First-principles data

## Dy2O2IBr in Pmma
PBE results
conventional cell volume: 309.7 Å³
number of formula units Z: 2

## Pd2Pb3 in P63/mmc
rVV10 results
conventional cell volume: 251.7 Å³
number of formula units Z: 2

## Cu3AlS4 in I-42m
r2SCAN results
conventional cell volume (16 atoms): 286.4 Å³

## InN in F-43m
AM05 results
conventional cell volume (Z = 4): 127.2 Å³

## BaSr3V2O8 in Amm2
PET-OMat-S (machine-learned potential) results
conventional cell volume (28 atoms): 402.5 Å³
volume per atom: 14.38 Å³

## orthorhombic AgAu2Bi2Ni3 in Amm2
PBEsol results
conventional cell volume: 274.0 Å³
number of atoms in the cell: 16

## orthorhombic La3Sb2Sn in Immm
r2SCAN+rVV10 results
conventional cell volume: 418.6 Å³
number of formula units Z: 2

## Pb2TeSe in P4/mmm
PET-OMAD-S (machine-learned potential) results
conventional cell volume (4 atoms): 124.5 Å³

## orthorhombic ordered W0.25Mo0.75 in Cmmm
PET-MAD-S 1.6 (machine-learned potential) results
conventional cell volume (8 atoms): 126.9 Å³

## PbFCl-type BrCaF in P4/nmm
PBE results
conventional cell volume: 138.2 Å³
number of atoms in the cell: 6
volume per atom: 23.03 Å³

## SnPbTeSe in Cm
PBE results
conventional cell volume (16 atoms): 503.8 Å³

## SrS2 in C2/c
r2SCAN results
conventional cell volume (Z = 4): 308.3 Å³
volume per atom: 25.69 Å³

## chalcopyrite CdSiAs2 in I-42d
r2SCAN results
conventional cell volume: 383.4 Å³
number of formula units Z: 4

## rhombohedral Al2BiGa3P4 in R3m
r2SCAN results
conventional cell volume (hexagonal axes): 671.3 Å³
number of formula units Z: 3

## AgScTe2 in P3m1
HSE06 results
conventional cell volume: 117.5 Å³
number of atoms in the cell: 4

## triclinic As2Ga5InN4 in P1
HSE06 results
conventional cell volume: 182.1 Å³
number of formula units Z: 1

## tetragonal CuN2RbTi in P-4m2
vdW-DF-cx results
conventional cell volume: 82.51 Å³
number of formula units Z: 1

## tetragonal BiGaO2S in P4mm
r2SCAN+rVV10 results
conventional cell volume (5 atoms): 80.09 Å³
volume per atom: 16.02 Å³

## tetragonal InRh2Y2 in P4/mbm
r2SCAN results
conventional cell volume (10 atoms): 210.8 Å³

## cubic AgAuPd2 in Fm-3m
vdW-DF-cx results
conventional cell volume: 254.9 Å³
number of atoms in the cell: 16

## cubic Ge3Si5 in P-43m
GFN1-xTB (tight binding) results
conventional cell volume: 182.7 Å³
number of formula units Z: 1

## cubic AlRh7 in Fm-3m
AM05 results
conventional cell volume: 430.1 Å³
number of atoms in the cell: 32
volume per atom: 13.44 Å³

## monoclinic Cs2O3RbSb in P21
r2SCAN results
conventional cell volume (Z = 4): 732.2 Å³
volume per atom: 26.15 Å³

## trigonal MoSSe in P-3m1
LDA results
conventional cell volume: 111.1 Å³
number of formula units Z: 2

## hexagonal Ag3CaGa2 in P6/mmm
r2SCAN results
conventional cell volume (Z = 1): 119.0 Å³
volume per atom: 19.83 Å³

## orthorhombic ordered Cd0.5Zn0.5Se in Pmc21
MS1 results
conventional cell volume (8 atoms): 206.9 Å³

## Ba2Sc2O5 in P4/mmm
r2SCAN results
conventional cell volume: 141.9 Å³
number of formula units Z: 1

## cubic F6PoRb2 in Fm-3m
PBE0 results
conventional cell volume (36 atoms): 783.4 Å³

## 2H-SZn
Stillinger-Weber (force field) results
conventional cell volume: 78.97 Å³
number of formula units Z: 2

## Fe3Ir2PdNi6 in Pmm2
HSE06 results
remark: doubtful
conventional cell volume: 147.7 Å³
number of atoms in the cell: 12

## orthorhombic NiSi3Y in Cmmm
vdW-DF-cx results
conventional cell volume: 321.8 Å³
number of atoms in the cell: 20

## trigonal C3GeSi3Sn in P3m1
r2SCAN results
conventional cell volume: 225.2 Å³
number of atoms in the cell: 16